{"formula": "Ca₂AuSb", "sg": "#225", "xc": "DFT-PBE", "volume of the unit cell (Z = 4) [Å³]": 426.4, "volume per atom [Å³]": 26.65}